Calculated properties

Within r²SCAN, MoNb7W4 in #139 is found to have a cell volume (24 atoms) of 407.3 Å³. Within GFN1-xTB (tight binding), B6N3AsP2 in #157 is found to have a cell volume V (Z = 1) of 110.7 Å³. YSbS4 in #2 was studied in r2SCAN+rVV10, where its unit cell volume equals 312.1 Å³ and its number of formula units Z equals 2. Within HSE06, K2Te in #129 is found to have a unit cell volume of 254.0 Å³ and a number of atoms in the cell of 6. Within PBEsol, CoF3 in R-3c (remark: doubtful) is found to have a unit-cell volume (hexagonal axes) of 266.8 Å³ and a number of formula units Z of 6. Within r²SCAN, Mn8Ta3Sc in #8 is found to have a volume of the conventional unit cell (24 atoms) of 353.3 Å³. ordered NbSnTe1.5S1.5Se in #8 was studied in rev-vdW-DF2, where its unit cell volume equals 626.7 Å³, its number of atoms in the cell equals 24 and its volume per atom equals 26.11 Å³. Within r²SCAN, BeTiSi in #194 is found to have a volume of the conventional unit cell of 75.42 Å³ and a number of atoms in the cell of 6. Within r2SCAN+D3(BJ), orthorhombic SiS2 in #72 is found to have a cell volume of 289.7 Å³ and a number of atoms in the cell of 12. Within SCAN, BaCaZr2O6 in Fm-3m is found to have a conventional cell volume of 571.2 Å³ and a number of atoms in the cell of 40. NiCo2Pt in #156 was studied in PW91, where its conventional cell volume equals 49.66 Å³ and its number of formula units Z equals 1. Within SCAN, Ba3BeO4 in R-3c is found to have a unit cell volume (hexagonal axes) of 840.0 Å³, a number of atoms in the cell of 48 and a volume per atom of 17.50 Å³.